Calculated properties

Q: What does DFT (r2SCAN) give for Ti6PtAs2 (P-62m, hexagonal)?
A: The states at the Fermi level per eV per atom of its element (Ti 3d) is 0.97, the states at the Fermi level per eV per atom of its element (Pt 5d) is 0.16, the states at the Fermi level per eV per atom of its element (As 4s) is 0.005 and the states at the Fermi level per eV per atom of its element (As 4p) is 0.050.

Q: What does DFT (r2SCAN) give for V3SiC (Cmcm)?
A: The states at the Fermi level per eV per atom of its element (V 3d) is 0.88, the states at the Fermi level per eV per atom of its element (Si 3p) is 0.075 and the states at the Fermi level per eV per atom of its element (C 2p) is 0.071.

Task: estimate the r2SCAN+rVV10 result for PmTbIn2Te4 (P2/m, monoclinic).
Answer: states at the Fermi level per eV per atom of its element (Pm 5d) 0.084, states at the Fermi level per eV per atom of its element (Tb 5d) 0.074, states at the Fermi level per eV per atom of its element (In 5s) 0.002, states at the Fermi level per eV per atom of its element (In 5p) 0.001, states at the Fermi level per eV per atom of its element (Te 5s) 0.00 and states at the Fermi level per eV per atom of its element (Te 5p) 0.006

Q: What does DFT (r2SCAN) give for CePd3In2 (Pnma, orthorhombic)?
A: The states at the Fermi level per eV per atom of its element (Ce 5d) is 0.54, the states at the Fermi level per eV per atom of its element (Ce 4f) is 0.63, the states at the Fermi level per eV per atom of its element (Pd 4d) is 0.16, the states at the Fermi level per eV per atom of its element (In 5s) is 0.061 and the states at the Fermi level per eV per atom of its element (In 5p) is 0.32.

Q: What does DFT (r2SCAN) give for ZrZnGa (P63/mmc, hexagonal)?
A: The states at the Fermi level per eV per atom of its element (Zr 4d) is 0.79, the states at the Fermi level per eV per atom of its element (Zn 3d) is 0.016, the states at the Fermi level per eV per atom of its element (Ga 4s) is 0.007 and the states at the Fermi level per eV per atom of its element (Ga 4p) is 0.12.

Q: What does DFT (r2SCAN) give for Sc3FeAl3Si2 (P-62m)?
A: The states at the Fermi level per eV per atom of its element (Sc 3d) is 0.27, the states at the Fermi level per eV per atom of its element (Fe 3d) is 0.76, the states at the Fermi level per eV per atom of its element (Al 3p) is 0.067 and the states at the Fermi level per eV per atom of its element (Si 3p) is 0.071.

Q: What does DFT (r2SCAN) give for ZrCoPdAl (F-43m, cubic)?
A: The states at the Fermi level per eV per atom of its element (Zr 4d) is 0.53, the states at the Fermi level per eV per atom of its element (Co 3d) is 0.23, the states at the Fermi level per eV per atom of its element (Pd 4d) is 0.22 and the states at the Fermi level per eV per atom of its element (Al 3p) is 0.26.

Q: What does DFT (r2SCAN) give for Ca6Pd3Cu (P21/m)?
A: The states at the Fermi level per eV per atom of its element (Ca 3d) is 0.39, the states at the Fermi level per eV per atom of its element (Pd 4d) is 0.081 and the states at the Fermi level per eV per atom of its element (Cu 3d) is 0.055.

Task: estimate the DFT (r2SCAN) result for Zr6RuBi2 (P-62m, hexagonal).
Answer: states at the Fermi level per eV per atom of its element (Zr 4d) 1.03, states at the Fermi level per eV per atom of its element (Ru 4d) 0.81, states at the Fermi level per eV per atom of its element (Bi 6s) 0.007 and states at the Fermi level per eV per atom of its element (Bi 6p) 0.079

Q: What does DFT (r2SCAN) give for YRh4Zn8 (I4/mmm)?
A: The states at the Fermi level per eV per atom of its element (Y 4d) is 0.73, the states at the Fermi level per eV per atom of its element (Rh 4d) is 0.37 and the states at the Fermi level per eV per atom of its element (Zn 3d) is 0.010.

Q: What does DFT (r2SCAN) give for Pd2VAl (P4/mmm, tetragonal)?
A: The states at the Fermi level per eV per atom of its element (Pd 4d) is 0.27, the states at the Fermi level per eV per atom of its element (V 3d) is 0.92 and the states at the Fermi level per eV per atom of its element (Al 3p) is 0.19.

Task: estimate the DFT (r2SCAN) result for Y2CoGe2 (C2/m, monoclinic).
Answer: states at the Fermi level per eV per atom of its element (Y 4d) 0.59, states at the Fermi level per eV per atom of its element (Co 3d) 1.02, states at the Fermi level per eV per atom of its element (Ge 4s) 0.013 and states at the Fermi level per eV per atom of its element (Ge 4p) 0.17

Q: What does r2SCAN+rVV10 give for Ca2RhIn (Cm, monoclinic)?
A: The states at the Fermi level per eV per atom of its element (Ca 3d) is 0.37, the states at the Fermi level per eV per atom of its element (Rh 4d) is 0.47, the states at the Fermi level per eV per atom of its element (In 5s) is 0.047 and the states at the Fermi level per eV per atom of its element (In 5p) is 0.78.

Task: estimate the DFT (r2SCAN) result for Au4In3Sn (I4/mmm).
Answer: states at the Fermi level per eV per atom of its element (Au 5d) 0.072, states at the Fermi level per eV per atom of its element (In 5s) 0.13, states at the Fermi level per eV per atom of its element (In 5p) 0.38, states at the Fermi level per eV per atom of its element (Sn 5s) 0.068 and states at the Fermi level per eV per atom of its element (Sn 5p) 0.67

Task: estimate the DFT (r2SCAN) result for Ca3RhSn (Fmmm).
Answer: states at the Fermi level per eV per atom of its element (Ca 3d) 0.21, states at the Fermi level per eV per atom of its element (Rh 4d) 0.17, states at the Fermi level per eV per atom of its element (Sn 5s) 0.014 and states at the Fermi level per eV per atom of its element (Sn 5p) 0.36

Task: estimate the DFT (r2SCAN) result for La2Pt3Zn5 (Ibam, orthorhombic).
Answer: states at the Fermi level per eV per atom of its element (La 5d) 0.73, states at the Fermi level per eV per atom of its element (La 4f) 0.095, states at the Fermi level per eV per atom of its element (Pt 5d) 0.16 and states at the Fermi level per eV per atom of its element (Zn 3d) 0.008

Task: estimate the DFT (r2SCAN) result for Ru3Si (P4/mmm, tetragonal).
Answer: states at the Fermi level per eV per atom of its element (Ru 4d) 0.73 and states at the Fermi level per eV per atom of its element (Si 3p) 0.090

Task: estimate the DFT (r2SCAN) result for Sc3MgO (Cm, monoclinic).
Answer: states at the Fermi level per eV per atom of its element (Sc 3d) 1.02 and states at the Fermi level per eV per atom of its element (O 2p) 0.036

Q: What does DFT (r2SCAN) give for SrNi2Ir (R3m, rhombohedral)?
A: The states at the Fermi level per eV per atom of its element (Sr 4d) is 0.065, the states at the Fermi level per eV per atom of its element (Ni 3d) is 0.82 and the states at the Fermi level per eV per atom of its element (Ir 5d) is 0.96.

Q: What does r2SCAN+U give for La2NiFeO6 (C2/m, monoclinic)?
A: The states at the Fermi level per eV per atom of its element (La 5d) is 0.006, the states at the Fermi level per eV per atom of its element (La 4f) is 0.005, the states at the Fermi level per eV per atom of its element (Ni 3d) is 0.16, the states at the Fermi level per eV per atom of its element (Fe 3d) is 0.14 and the states at the Fermi level per eV per atom of its element (O 2p) is 0.13.

Q: What does DFT (r2SCAN) give for WPt3 (I4/mmm, tetragonal)?
A: The states at the Fermi level per eV per atom of its element (W 5d) is 1.47 and the states at the Fermi level per eV per atom of its element (Pt 5d) is 0.33.

Task: estimate the DFT (r2SCAN) result for Fe3RuIr12 (P4/mmm, tetragonal).
Answer: states at the Fermi level per eV per atom of its element (Fe 3d) 0.61, states at the Fermi level per eV per atom of its element (Ru 4d) 0.99 and states at the Fermi level per eV per atom of its element (Ir 5d) 0.73

Task: estimate the DFT (r2SCAN) result for Ca3Pb (Pm-3m, cubic).
Answer: states at the Fermi level per eV per atom of its element (Ca 3d) 0.041, states at the Fermi level per eV per atom of its element (Pb 6s) 0.00 and states at the Fermi level per eV per atom of its element (Pb 6p) 0.077

Task: estimate the r2SCAN+rVV10 result for Ba2Bi3 (Pnna, orthorhombic).
Answer: states at the Fermi level per eV per atom of its element (Ba 5d) 0.16, states at the Fermi level per eV per atom of its element (Bi 6s) 0.022 and states at the Fermi level per eV per atom of its element (Bi 6p) 0.33